DFT results

Q: What does B3LYP give for chalcopyrite CuInS2 (I-42d)?
A: The unit-cell volume (Z = 4) is 362.2 Å³.

Task: estimate the PBEsol result for Ta5Nb3 (P4/mmm).
Answer: volume of the unit cell 140.7 Å³ and number of atoms in the cell 8

Q: What does r2SCAN+rVV10 give for BiPd6Ti (P4/mmm, no. 123)?
A: The cell volume (8 atoms) is 126.2 Å³.

Task: estimate the SevenNet-0 (machine-learned potential) result for Hf2O8TiZr (P-42m, no. 111).
Answer: unit cell volume (12 atoms) 132.0 Å³